At the PET-OMat-S (machine-learned potential) level, ZnMnSb2 [P4/nmm] (remark: not the ground state) shows a unit cell volume (8 atoms) of 172.6 Å³. At the DFT (PBE) level, In2ScGa2AlN6 [Cm] shows a unit cell volume of 323.1 Å³, a number of formula units Z of 2 and a volume per atom of 13.46 Å³.